Calculated properties

RbDyMgTe3 in Cmcm
functional: hybrid DFT (HSE06)
remark: 4f levels left out
theoretical minimum direct energy gap: 2.44 eV
theoretical band gap including spin-orbit coupling: 2.09 eV
theoretical minimum vertical band gap in the presence of SOC: 2.19 eV

Na2ErYS4 in P2/m
functional: hybrid DFT (HSE06)
remark: 4f levels left out
theoretical minimum direct energy gap: 3.25 eV

C12H10N4O3 in P-1
functional: hybrid DFT (HSE06)
theoretical minimum direct energy gap: 2.86 eV
theoretical band gap including spin-orbit coupling: 2.73 eV

KNaMg2P2 in P4mm
functional: hybrid DFT (HSE06)
theoretical minimum direct energy gap: 2.19 eV
theoretical band gap including spin-orbit coupling: 2.17 eV

half-Heusler VRuSb in F-43m
functional: hybrid DFT (HSE06)
theoretical minimum direct energy gap: 1.75 eV
theoretical band gap including spin-orbit coupling: 1.05 eV
theoretical minimum vertical band gap in the presence of SOC: 1.62 eV

GaTaF6 in Fm-3m
functional: hybrid DFT (HSE06)
theoretical minimum direct energy gap: 5.34 eV
theoretical band gap including spin-orbit coupling: 5.23 eV
theoretical minimum vertical band gap in the presence of SOC: 5.23 eV

CsSb2O4(PO4) in C2/m
functional: hybrid DFT (HSE06)
theoretical minimum direct energy gap: 4.25 eV
theoretical band gap including spin-orbit coupling: 4.14 eV
theoretical minimum vertical band gap in the presence of SOC: 4.26 eV

Si(CN2)2 in Pn-3m
functional: GW (G₀W₀@r2SCAN)
theoretical minimum direct energy gap: 6.99 eV
VBM quasiparticle weight Z: 0.79
spectral weight of the quasiparticle peak at the CBM: 0.88

LiNbOsGe in F-43m
functional: hybrid DFT (HSE06)
theoretical minimum direct energy gap: 2.04 eV
theoretical band gap including spin-orbit coupling: 0.85 eV
theoretical minimum vertical band gap in the presence of SOC: 1.87 eV

Ho(OH)3 (holmium hydroxide) in P6_3/m
functional: hybrid DFT (HSE06)
remark: 4f levels left out
theoretical minimum direct energy gap: 5.51 eV

LiAlAs2O7 in C2
functional: hybrid DFT (HSE06)
theoretical minimum direct energy gap: 5.66 eV
theoretical band gap including spin-orbit coupling: 5.58 eV

ZnBeSe2 in Cm
functional: hybrid DFT (HSE06)
theoretical minimum direct energy gap: 3.51 eV
theoretical band gap including spin-orbit coupling: 3.41 eV

KZnPuTe3 in Cmcm
functional: hybrid DFT (HSE06)
theoretical minimum direct energy gap: 1.78 eV

Sn2VF6 in P-3m1
functional: hybrid DFT (HSE06)
theoretical minimum direct energy gap: 2.20 eV
theoretical band gap including spin-orbit coupling: 2.18 eV

Ca2PbUS6 in R3
functional: hybrid DFT (HSE06)
theoretical minimum direct energy gap: 1.65 eV
theoretical band gap including spin-orbit coupling: 1.10 eV
theoretical minimum vertical band gap in the presence of SOC: 1.36 eV

CsCaTbCl6 in P312
functional: hybrid DFT (HSE06)
remark: 4f levels left out
theoretical minimum direct energy gap: 7.01 eV